According to BSE on r²SCAN, PdS2Cl6 (space group P-1) has a X-ray linear dichroism (XLD) at the chlorine K edge of 1.12 Mb and an E_CBM − E_peak for the first Cl K-edge XANES peak (BSE) of 2.5 eV.